First-principles data

1. AsMn2PPt10 (#139): GGA-PBEsol conventional cell volume (28 atoms) 424.1 Å³, volume per atom 15.15 Å³
2. Cu3S2Se2Ta (#35): GGA-PBE conventional cell volume (Z = 2) 360.9 Å³
3. CoNi3Si8 (#65): PET-OMat-S (machine-learned potential) conventional cell volume (Z = 2) 314.4 Å³
4. CaMg3 (P63/mmc): r²SCAN conventional cell volume 214.9 Å³, number of atoms in the cell 8
5. NiS2 (P-3m1): LDA (remark: doubtful: it relaxed to a cell whose proportions differ from the given one's by over 8%) conventional cell volume 41.93 Å³, number of atoms in the cell 3
6. Li4ZnGe2TeSe6 (Cc): r²SCAN+rVV10 conventional cell volume (Z = 4) 1346 Å³
7. Li2O (lithium oxide) (#225): PBE+D3 conventional cell volume (Z = 4) 97.24 Å³
8. Bi3TiNbO9 (bismuth titanium niobate) (#107): r²SCAN conventional cell volume (28 atoms) 367.4 Å³, volume per atom 13.12 Å³
9. ScSbSe (P4/nmm): GGA-PBEsol conventional cell volume (6 atoms) 139.1 Å³, volume per atom 23.19 Å³
10. AgRhRu2 (#156): GGA-PBEsol conventional cell volume 56.93 Å³, number of atoms in the cell 4
11. InHf3N4 (Pm-3m): r²SCAN conventional cell volume (Z = 1) 96.08 Å³, volume per atom 12.01 Å³
12. I3NaPb (#221): GGA-PBE conventional cell volume (Z = 1) 257.2 Å³
13. Tl3AsSe3 (R3m): GGA-PBEsol conventional cell volume (hexagonal axes, Z = 3) 580.2 Å³
14. InLuMgSc (#216): r²SCAN conventional cell volume (Z = 4) 375.7 Å³
15. LaNi4Si2 (#140): PET-OMat-S (machine-learned potential) conventional cell volume 396.6 Å³, number of atoms in the cell 28, volume per atom 14.16 Å³
16. N2OTaY (#26): GGA-PBEsol conventional cell volume (Z = 2) 128.2 Å³